Ta4WMo5 [P4/mmm, No. 123] was studied in DFT-PBEsol, where its volume of the conventional unit cell equals 161.6 Å³, its number of formula units Z equals 1 and its volume per atom equals 16.16 Å³.

AlCo2Ga [Fm-3m, No. 225] was studied in HISS, where its volume of the conventional unit cell equals 176.4 Å³ and its number of formula units Z equals 4.

Within DFT-HSE06, NbIr4Al [F-43m] is found to have a volume of the conventional unit cell (24 atoms) of 375.9 Å³ and a volume per atom of 15.66 Å³.

KNaLiAu3P2 [R3m] was studied in vdW-DF-cx, where its volume of the conventional unit cell (hexagonal axes) equals 530.7 Å³ and its number of formula units Z equals 3.

Within DFT-r2SCAN, Sr2IrH5 [P4/nmm] is found to have a volume of the conventional unit cell of 222.1 Å³, a number of atoms in the cell of 16 and a volume per atom of 13.88 Å³.

Within PBE+D3(BJ), SnTiS4 [P2/m] is found to have a volume of the conventional unit cell of 122.8 Å³ and a number of formula units Z of 1.

MgCoNi6H2 [Fm-3m, No. 225] was studied in DFT-r2SCAN, where its volume of the conventional unit cell equals 372.4 Å³, its number of atoms in the cell equals 40 and its volume per atom equals 9.310 Å³.

Within DFT-r2SCAN, CaRuO4 [I41/a, No. 88] is found to have a volume of the conventional unit cell (24 atoms) of 309.1 Å³.

Na3WO4Cl [P4/nmm] was studied in optB88-vdW, where its volume of the conventional unit cell (Z = 2) equals 299.2 Å³.

Within DFT-HSE06, Bi2WO6 [Aea2] is found to have a volume of the conventional unit cell (Z = 4) of 508.1 Å³ and a volume per atom of 14.11 Å³.

Within PBE+U, Fe3CoCr8O16 [P-4m2, No. 115] is found to have a volume of the conventional unit cell of 309.4 Å³, a number of formula units Z of 1 and a volume per atom of 11.05 Å³.

Within SCAN, calcium digermanide [I4/mmm, No. 139] is found to have a volume of the conventional unit cell of 145.8 Å³ and a number of atoms in the cell of 6.